Simulation summary

When Bi4Sn4InSb3 (P3m1) is calculated with r2SCAN+rVV10, from the optical spectrum, the free-carrier plasma frequency ω_p is 4.15 eV.